r2SCAN + SOC gives p-type transport in orthorhombic Hg₂TeO₃ (mercurous tellurite) (#28) a Seebeck coefficient S at T = 300 K and doping concentration 1e+18 cm⁻³ of 502 μV K⁻¹, a Seebeck coefficient S at T = 300 K and doping concentration 1e+19 cm⁻³ of 306 μV K⁻¹ and a Seebeck coefficient S at T = 300 K and doping concentration 1e+20 cm⁻³ of 129 μV K⁻¹.
r2SCAN gives tetragonal Ba₄MgAg (#123) an interband contribution to ε2 at 0.5 eV of 31, an interband contribution to ε2 at 0.75 eV of 26, an interband contribution to ε2 at 1 eV of 28, an interband contribution to ε2 at 1.25 eV of 24, an interband contribution to ε2 at 1.5 eV of 14 and an interband contribution to ε2 at 2 eV of 7.1.
HSE06 predicts that monoclinic Au₇Cu₂ (#12) has a calculated VBM–CBM gap of 0.0 eV.
HSE06+D3 predicts that chalcopyrite CdSiSb₂ has a calculated VBM–CBM gap of 1.2 eV.
r2SCAN gives hexagonal Ca₂La₃Ge₃ (#193) an electron population outside the atomic regions per formula unit of 0.04.
r2SCAN+rVV10 predicts that silver-site rhenium (ReAg) in monoclinic AgNCO (#11) (substitution level 1/8) has a total magnetic moment per cell of 4 μ_B.
r2SCAN+rVV10 predicts that Zr2Se3S3 (Pm) has a D_calc of 4.78 g/cm^3, a formation energy ΔEcp relative to the most competing phases of 4 meV/atom and an energy of cohesion of 5.02 eV atom⁻¹.
r2SCAN gives the (211) surface of Y4Ge3 (I-43d) (ending in Y over Y and Ge) a work function Φ of 2.4 eV.